We ran r²SCAN+U on VMoF7 [Imma] and found that its volume is 15.5 Å³/atom.
We ran PBEsol+DMFT on manganese boride (Mn3B4) [Immm] and found that its highest long-lived on-site d-electron moment in the paramagnetic (PM) phase is 1.522 Bohr magnetons, its max. instantaneous d moment is 2.368 Bohr magnetons and its mass enhancement m*/m is 3.970.
We ran r²SCAN+U on tantalum molybdenum oxide (TaMoO4) [Cmmm] and found that its pressure coefficient dω/dp of the highest optical phonon is 4.5 cm-1/GPa, its Grüneisen parameter of the highest-frequency mode is 1.24, its minimum mode Grüneisen parameter γ_min (ω ≥ 50 cm-1) is -6.3 and its bulk modulus of elasticity is 223 GPa.
We ran DFT (r2SCAN) on titanium silicide (Ti2Si3) [Fmmm] and found that its magnetization M is 0.00 μ_B/atom.
We ran DFT (r2SCAN) on the Nb-V-Rh compound NbV5Rh2 [P-4m2] and found that its g(EF) is 0.55 per eV per atom.
When Nd2B8O15 [P2/c] is calculated with DFT (r2SCAN), the elastic shear modulus is 125 GPa, the Young's modulus of elasticity is 309 GPa, the Poisson's ratio (μ) is 0.24, the theoretical density is 4.80 g/cc, the bulk modulus of elasticity is 195 GPa and the universal elastic anisotropy (AU) is 0.37.
When YNbO2(TeO3)2 [Cmce] is calculated with DFT (r2SCAN), the per-atom electron population of the occupied Te(5p) states is 1.9, the barycentre of the filled part of the Te 5p band referenced to the valence band edge Ev is -4.51 eV, the per-atom electron population of the occupied O(2p) states is 4.9 and the barycentre of the filled part of the O 2p band referenced to the valence band edge Ev is -2.78 eV.
We ran DFT (r2SCAN) on ZrTaSn [I4/mmm] and found that its Bader partial charge averaged over Zr sites is 1.31 e, its Bader partial charge averaged over Ta sites is 0.19 e and its Bader partial charge averaged over Sn sites is -1.50 e.
When KUSe2Cl [P21/m] is calculated with r²SCAN+rVV10, the absolute value of the nuclear quadrupole coupling constant of chlorine is 7.38 MHz and the Cl NQR frequency ν_NQR (highest line) is 3.71 MHz.
When AgSn2Te3 [Immm] (+1% uniaxial strain along [010]) is calculated with DFT (LDA), the volume is 27.7 Å³/atom.
We ran DFT (r2SCAN) on the Fe-Ir-Pt compound Fe5IrPt2 [I4/mmm] and found that its normalized volume derivative of the magnetic moment, (V/M)(dM/dV) is 0.41 and its bulk modulus of elasticity is 206 GPa.
When the Sc-Mg-Ni compound ScMgNi2 [Fm-3m] is calculated with DFT (r2SCAN), the elastic shear modulus is 40.6 GPa, the Young's modulus of elasticity is 108 GPa, the Poisson's ratio (μ) is 0.33, the theoretical density is 5.29 g/cc, the bulk modulus of elasticity is 108 GPa and the universal elastic anisotropy (AU) is 0.83.
We ran hybrid DFT (HSE06) on the (111) facet of Sr3WO6 (tristrontium tungstate) [C2/m] (terminated by O over O and O, from the bulk band edges) and found that its E_vac − E_CBM is 1.97 eV.
We ran hybrid DFT (HSE06) on a neutral Ga vacancy (3-fold site) in Ga2Al4N3P3 [P3m1] (48-atom cell, from the pure elements) (remark: doubtful: it includes the strain energy of another functional's geometry) and found that its E_form is 4.81 eV.
When Ba3Hf3AsP5 [Cm] is calculated with DFT (LDA) (remark: doubtful: it includes the strain energy of another functional's geometry), the ΔH_mix relative to BaHfAs2 (R-3m) and BaHfP2 (R-3m) is 1.258 meV/atom.
When Ba on K's site in K4Na2Si6O15 [C2/c] (site 8f at 0.06 0.13 0.17) is calculated with hybrid DFT (HSE06) (remark: further charges may be stable), the transition level ε(0/+1) measured from the VBM is 5.78 eV and the transition level ε(0/+1) measured down from the CBM is 0.21 eV.
When the Ca-Cd compound CaCd3 [Pm-3m] (keeping the CaIn3 lattice) is calculated with hybrid DFT (HSE06), the calculated band-gap energy is 0.00 eV.
We ran PBEsol+D3(BJ) on cadmium tin zinc telluride (CdSnZn2Te4) [I-4] (remark: without LO-TO splitting) and found that its ω_max(Γ) is 198 cm-1.
When Nb2BS [P63/mmc] is calculated with DFT (r2SCAN), the theoretical density is 6.68 g/cc, the decomposition energy ΔEd (compound minus competing phases) is -12 meV/atom, the atomization energy per atom is 6.52 eV atom⁻¹ and the DOS at the Fermi level is 0.32 per eV per atom.
When strontium gallium germanide (SrGa2Ge2) [Pnma] is calculated with hybrid DFT (HSE06), the calculated band-gap energy is 0.00 eV.
When Y3GaO6 [Cmc21] is calculated with r²SCAN+rVV10, the volume is 13.2 Å³/atom.
We ran DFT (r2SCAN) on Al2Am6SiS14 [P3] and found that its magnetization M is 1.57 μ_B/atom.
We ran r²SCAN+U, with faces that a learned potential relaxed and DFT didn't on NiSnO3 (nickel(II) stannate) [R-3] and found that its E_f (5 nm NP, from slabs relaxed by MLIP, not DFT) is -1.485 eV atom⁻¹.
When La(Ti) in cubic strontium titanium trioxide [Pm-3m] is calculated with r²SCAN with HSE06 band edges (remark: The perfect crystal gains by a distortion that a defect or a carrier set off in another calculation, so it is probably unstable at 0 K, and these numbers are for the undistorted form), the zero-phonon line for electron capture in charge state 0 is 2.64 eV, the Franck–Condon relaxation energy on electron trapping by the 0 charge state is 1.35 eV, the ⟨ħω⟩ (e⁻ capture, initial q = 0) is 63 meV, the lower limit of the Huang-Rhys parameter for electron capture at q = 0 is 21.5, the classical CC-diagram barrier to nonradiative electron trapping by a defect of charge 0 is 0.31 eV and the luminescence band maximum for radiative capture of an electron by the defect with charge 0 is 1.29 eV.
When the La-Y-In compound La2Y3In4 [P21/c] is calculated with DFT (r2SCAN), the elastic stiffness C46 is -9.5 GPa.
When the Ca-Rh-Ga compound Ca2RhGa [R3m] is calculated with r²SCAN+rVV10, the plasma frequency is 4.42 eV, the Fermi velocity vF (rms) is 5.82 ×10⁵ m/s, the resistivity–mean free path product (ρλ) is 15.5 ×10⁻¹⁶ Ω m², the ωp,min is 4.03 eV, the plasma frequency along the direction where it is highest is 4.60 eV and the resistivity–mean free path product along the best axis is 14.9 ×10⁻¹⁶ Ω m².
We ran hybrid DFT (HSE06) on Pb2TeO5 [C2/c] and found that its formation enthalpy is -1.07 eV atom⁻¹.
We ran DFT (r2SCAN) on Sc2VC2N [P63/mmc] and found that its magnetization M is 0.00 μ_B/atom.
We ran DFT (r2SCAN) on a self-trapped electron in Ag2HfF6 [P-62m] and found that its energy level below the conduction band minimum is 1.15 eV and its lattice deformation energy is 1.15 eV.
When the Hf-Mo-Mn compound HfMo3Mn8 [P3m1] is calculated with DFT (r2SCAN), the volume is 14.2 Å³/atom.
When the La-Sc-Ag compound LaSc3Ag4 [P4/mmm] is calculated with DFT (r2SCAN), the plasma frequency is 3.95 eV, the Fermi velocity vF (rms) is 4.20 ×10⁵ m/s, the resistivity–mean free path product (ρλ) is 14.0 ×10⁻¹⁶ Ω m², the ωp,min is 3.53 eV, the plasma frequency along the direction where it is highest is 4.15 eV and the resistivity–mean free path product along the best axis is 13.0 ×10⁻¹⁶ Ω m².
We ran hybrid DFT (HSE06) on Sr4PSe2Br [P2/m] and found that its calculated band-gap energy is 1.54 eV.